Computed values

HfNi4 (space group I4/m) / r²SCAN / cell volume (Z = 2) 122.8 Å³ / volume per atom 12.28 Å³